DFT results

barium cadmium tantalate (Ba₃CdTa₂O₉) (P3̄m1) by r2SCAN (remark: has imaginary modes) -> lowest phonon frequency ω_min (imaginary shown as negative) -36 cm-1, maximum phonon frequency 845 cm-1, maximum ωLO(Γ) 835 cm-1
TiZrHf₂O₈ (Cmm2) by r2SCAN (remark: without LO-TO splitting) -> highest-frequency Γ mode without LO–TO splitting 801 cm-1
IrCoSr₃O₆ (C2/c) by r²SCAN+U -> stiffness coefficient c46 -7.3 GPa
GaNi₄La₂Sb₃ (P4̄m2) by r2SCAN -> ωp 3.99 eV, root-mean-square Fermi velocity 5.03 ×10⁵ m/s, electrical resistivity times electron MFP 16.4 ×10⁻¹⁶ Ω m², smallest intraband plasma frequency 3.21 eV, highest plasma frequency ωp in any direction 4.33 eV, ρ × λ (best axis) 13.7 ×10⁻¹⁶ Ω m²
wurtzite-derived Mg2SbN3 (Cmc21), C on N's site, site 4a at 0 0.35 0.88 by r²SCAN with HSE06 band edges (remark: further charges may be stable) -> (−1/0) charge transition level above the VBM 1.45 eV, (−1/0) charge transition level below the CBM 1.25 eV
amorphous Si37Ta34Hf29 oxide by r²SCAN+rVV10 (remark: a learned potential made the glass) -> 300 K min. thermal conductivity (Cahill-Pohl) 0.77 W m⁻¹ K⁻¹, Cahill–Pohl κ_min in the high-temperature limit 0.83 W m⁻¹ K⁻¹, longitudinal sound speed cL 4.09 km/s, shear wave velocity 2.35 km/s
FeMnF₄ (Pnc2) by r²SCAN+U -> distance to the convex hull 16 meV atom⁻¹, crystal density 4.10 g cm⁻³
K2PdSe10 (Pbam) by HSE06+D3 -> ΔHf -0.45 eV/atom
diindium triselenide (In₂Se₃) (Cc), V_In center, Wyckoff position 4a (0, 0.08, 0) by HSE06 (remark: further charges may be stable) -> (0/+1) charge transition level above the VBM 0.20 eV, (0/+1) charge transition level below the CBM 1.28 eV, (−1/0) charge transition level above the VBM 0.46 eV, (−1/0) charge transition level below the CBM 1.03 eV
Cd₃BeTe₃Se (R3m) by MS2 -> hole effective mass mh* harmonically averaged over directions 0.356 m_0
SnAlSbO₆ (P3̄1c), V_O center by HSE06 (remark: further charges may be stable) -> (+1/+2) charge transition level above the VBM 2.31 eV, (+1/+2) charge transition level below the CBM 1.25 eV, (0/+1) charge transition level above the VBM 2.36 eV, (0/+1) charge transition level below the CBM 1.20 eV
CdMgS₂ (R3m) by PBEsol (remark: doubtful) -> phonon thermal conductivity along the c-axis at 300 K 8.739 W m⁻¹ K⁻¹